Simulation summary

Formula & Space group & Method & Result \\
\hline
tetragonal WMnRh6 & #123 & r²SCAN & nearest-neighbour spacing d(Rh–Rh) 2.67 Å; first-neighbor distance r(W–Rh) 2.68 Å; first-neighbor distance r(Mn–Rh) 2.70 Å \\
tetragonal SrCa2SnO & #123 & GGA-PBEsol & B_0 55 GPa \\